Calculated properties

crystal & symmetry & case & method & remark & result \\
\hline
orthorhombic GaNb6C4 & Cmcm, no. 63 & - & r²SCAN & - & mean ε2 of the transitions between bands from 800 to 2500 nm 46.4; mean absorption of a small sphere in water from 700 to 1350 nm 4.7 μm² per μm³; mean absorption of a small sphere in water from 400 to 700 nm 12.6 μm² per μm³ \\
tetragonal Ga3ZnIr4Sr2 & P-4m2, no. 115 & - & r²SCAN & - & calculated band gap with spin-orbit coupling 0.00 eV \\
chalcopyrite AlCuTe2 & - & - & a thermal average over PBEsol's bands (fitted to HSE06's, with spin-orbit coupling) & - & holes' conductivity mass on HSE06's bands 0.515 mₑ \\
tetragonal InPt5P & P4/mmm, no. 123 & positive charge carriers (holes) & HSE06 with spin–orbit coupling & - & highest power factor over relaxation time (300 K) 0.24 ×10¹⁰ W/(m K² s); highest power factor over relaxation time (600 K) 0.54 ×10¹⁰ W/(m K² s); highest power factor over relaxation time (900 K) 0.57 ×10¹⁰ W/(m K² s) \\
P4/mmm NbIr(101) on P3121 AlAsO4(01-12) & - & - & r2SCAN+rVV10 & - & shortest distance across 2.01 Å; interface dipole -1.35 eV \\
trigonal Pt2TiS2Se4 & P-3m1, no. 164 & (0001) in-plane biaxial strain of +2%, no out-of-plane cell relaxation & vdW-DF-cx & - & calculated band gap 0.00 eV \\
tetragonal FeMgLa2Ca & P4/mmm, no. 123 & - & r²SCAN & With all its spins parallel, the crystal lies 14 meV per spin above this order in r2SCAN, which is far less than in the model. So its spins don't follow the model, and none of these values can be relied on & mean spins with what they induce (Fe) 1.02 μB \\
tetragonal PdCoBa2N & P4/mmm, no. 123 & - & r²SCAN & - & unscreened plasma energy of free electrons 1.78 eV; least unscreened plasma energy over polarisations 1.51 eV; lowest plasmon 8.85 eV; sunlight absorbed by an opaque piece 57 %; daylight through a 10 nm film 29 %; width of hyperbolic range 0.00 eV \\
tetragonal AgLi3Sr4Te4F4 & I-42m, no. 121 & under uniaxial strain of -3% in the [110] direction & GGA-PBEsol & - & electron effective mass 0.30 m_e \\
monoclinic WYAs3 & P2_1/m, no. 11 & - & r²SCAN & - & volume 30.1 Å³/atom \\
triclinic Ag2AsCl5 & P1, no. 1 & - & r2SCAN+rVV10 & - & hole density of states mass 2.5 m_e; effective density of valence states at 300 K 1e+20 per cm³; distance to the next valence band 1.08 eV \\
orthorhombic Zn16Hf & Cmcm, no. 63 & - & r²SCAN & - & bulk modulus 95 GPa \\
NaBiP4O12 & P21/c & - & r2SCAN shifted to the HSE06 gap & - & refractive index at 589 nm (along b) 1.68; refractive index at 589 nm (at 4° from a) 1.70; refractive index at 589 nm (nearly perpendicular to the ab plane) 1.73 \\
CsK2TlI4 & P2/m & - & HSE & - & calculated least direct gap 4.31 eV; calculated band gap with spin-orbit coupling 3.82 eV; calculated least direct gap with spin-orbit coupling 3.88 eV \\
tetragonal AuPt9Nb2 & P4/mmm, no. 123 & - & HSE & - & density of states within about 0.4 eV of the Fermi level 0.323 states/eV per atom \\
cubic SrGeF6 & Fm-3m, no. 225 & (110) face, d_slab = 8.9 Å & r2SCAN+SOC & - & surface electron affinity 2.56 eV \\